Computed values

* rhombohedral BaSrPCl in R3m: DFT (PBEsol) (remark: doubtful) static dielectric constant 15